DFT results

Within r2SCAN, Sc₂In₃B₂N₇ (I4mm) is found to have a volume of the unit cell of 316.8 Å³, a number of formula units Z of 2 and a volume per atom of 11.32 Å³.
Within PBEsol, Pb5Si3Ge2 (Cm) is found to have a volume of the unit cell of 598.2 Å³ and a number of formula units Z of 2.
HfNb₄VN₆ (P3m1) was studied in PBEsol, where its volume of the unit cell (12 atoms) equals 123.6 Å³.
Within PBEsol, GaAl₃SbAs₃ (P3m1) is found to have a volume of the unit cell (8 atoms) of 194.5 Å³.
Cs₃Cu₂I₅ (Pnma) was studied in r2SCANh, where its volume of the unit cell (40 atoms) equals 1745 Å³ and its volume per atom equals 43.63 Å³.
Within PBEsol, Ba₃Pd₃Zn₃AlSi₂ (Cm) is found to have a volume of the unit cell of 556.3 Å³ and a number of formula units Z of 2.
Within r2SCAN, TiAl3-type TaGa₃ is found to have a volume of the unit cell (8 atoms) of 125.2 Å³.
MoSiGe (P3212) was studied in AM05, where its volume of the unit cell (9 atoms) equals 125.3 Å³ and its volume per atom equals 13.93 Å³.
ordered YAs₀.₂₅P₀.₇₅ (R-3m) was studied in r2SCAN, where its volume of the unit cell (hexagonal axes, 48 atoms) equals 1122 Å³.
CsCN₅O₂ (Cc) was studied in PBEsol, where its volume of the unit cell (Z = 4) equals 606.7 Å³ and its volume per atom equals 16.85 Å³.
Within PET-OMat-S (machine-learned potential), PdAuIn₂ (Fm-3m) is found to have a volume of the unit cell (Z = 4) of 310.3 Å³.
MnRh2Al3 (P4/mmm) was studied in r2SCAN, where its volume of the unit cell (Z = 1) equals 80.16 Å³.
Within LDA, In₂SiGeO₆ (P31m) is found to have a volume of the unit cell (10 atoms) of 137.2 Å³ and a volume per atom of 13.72 Å³.
Within MS-B86bl, Zn2CdC3N6 (C2/m) is found to have a volume of the unit cell of 284.6 Å³ and a number of atoms in the cell of 24.
Co₅Ni₃Si₂Ge₂ (Pmm2) was studied in PBE, where its volume of the unit cell equals 135.2 Å³, its number of formula units Z equals 1 and its volume per atom equals 11.27 Å³.
Within PBE+D3(BJ), TaWSe₄ (P-6m2) is found to have a volume of the unit cell of 123.6 Å³ and a number of atoms in the cell of 6.